PBEsol+DMFT run on iron cobalt nitride (Fe3CoN4) (P-43m), +1% biaxial strain in the (001) plane finished: highest long-lived on-site d-electron moment in the paramagnetic (PM) phase = 0.285 μ_B, largest instantaneous d-shell magnetic moment = 1.847 μ_B, quasi-particle mass in units of the bare band mass = 1.430
PBEsol+DMFT run on intermetallic Pd6NiBi (P4/mmm), -1% uniaxial strain along [001] finished: highest long-lived on-site d-electron moment in the paramagnetic (PM) phase = 0.792 μ_B, largest instantaneous d-shell magnetic moment = 1.050 μ_B
PBEsol+DMFT run on LaMn2SbAs (Cmcm) finished: highest long-lived on-site d-electron moment in the paramagnetic (PM) phase = 2.615 μ_B, largest instantaneous d-shell magnetic moment = 3.041 μ_B
PBEsol+DMFT run on Ni2InAuSn2 (P-4m2) finished: highest long-lived on-site d-electron moment in the paramagnetic (PM) phase = 0.039 μ_B, largest instantaneous d-shell magnetic moment = 0.951 μ_B, quasi-particle mass in units of the bare band mass = 1.163
PBEsol+DMFT run on Co4Pd4PtNi4 (I4/m) finished: highest long-lived on-site d-electron moment in the paramagnetic (PM) phase = 1.637 μ_B, largest instantaneous d-shell magnetic moment = 1.892 μ_B
PBEsol+DMFT run on intermetallic FeCo4Ni2Pd (Pm) finished: highest long-lived on-site d-electron moment in the paramagnetic (PM) phase = 2.352 μ_B, largest instantaneous d-shell magnetic moment = 2.661 μ_B
PBEsol+DMFT run on intermetallic Ru3Cu4 (R3m) finished: highest long-lived on-site d-electron moment in the paramagnetic (PM) phase = 0.330 μ_B, largest instantaneous d-shell magnetic moment = 1.581 μ_B, quasi-particle mass in units of the bare band mass = 1.233
PBEsol+DMFT run on NbNi5Pd3 (Imm2), on the lattice of NbPd3Au5 finished: highest long-lived on-site d-electron moment in the paramagnetic (PM) phase = 0.782 μ_B, largest instantaneous d-shell magnetic moment = 1.805 μ_B